DFT results

Task: estimate the optB88-vdW result for intermetallic Mn5Fe3 [#155] (remark: another spin order may be lower).
Answer: net moment 10.46 μB/formula unit

Task: estimate the HSE06 hybrid DFT result for intermetallic Cu2Fe5Pd [#44] (remark: another spin order may be lower).
Answer: net magnetic moment 15.48 μB per formula unit

Q: What does r2SCAN meta-GGA give for zinc-blende BP [F-43m]?
A: The net moment per formula unit is 0.00 μB.

Q: What does r2SCAN+U give for the manganese platinum oxide MnPt2O6 [#58]?
A: The magnetic moment is 3.00 μB per formula unit.

Q: What does r2SCAN meta-GGA give for Mn2Fe21B6 [Fm-3m] (remark: the magnetic order is undecided)?
A: The net moment is 42.16 μB/formula unit.

Task: estimate the r2SCAN+rVV10 result for the silver indium telluride AgInTe2 [#72].
Answer: total magnetic moment per formula unit 0.00 μB

Task: estimate the r2SCANh result for V6O11 [P-1].
Answer: magnetic moment 8.00 μB per formula unit

Task: estimate the DFT (PBE) result for Heusler TiCo2Sn [Fm-3m].
Answer: total spin moment 2.00 μB/formula unit